Calculated properties

Task: estimate the PBEsol+DMFT at 600 K result for Li₂VMo₃N₆ (P6₃/mcm) (double counting: following, bands: pbesol, kelvin: 600).
Answer: percentage of magnetic-ion-derived states at the poorer edge of the DMFT gap Eg, reported as 0 if Eg is zero or set by a wide band 0.00 %

Q: What does PBEsol+DMFT at 600 K with a fixed double counting give for Fe₂Ni (Cmcm)?
A: The percentage of magnetic-ion-derived states at the poorer edge of the DMFT gap Eg, reported as 0 if Eg is zero or set by a wide band is 0.00 % and the mean long-time local moment on iron in dynamical mean-field theory is 2.04 μB.

Q: What does r2SCAN+DMFT at 600 K with a fixed double counting give for Pt₄Si (Pbcm) (double counting: fixed, bands: r2scan, kelvin: 600)?
A: The percentage of magnetic-ion-derived states at the poorer edge of the DMFT gap Eg, reported as 0 if Eg is zero or set by a wide band is 0.00 %.

Task: estimate the PBEsol+DMFT at 600 K with a fixed double counting result for Fe₂CuSn₂ (Pmma).
Answer: percentage of magnetic-ion-derived states at the poorer edge of the DMFT gap Eg, reported as 0 if Eg is zero or set by a wide band 0.00 %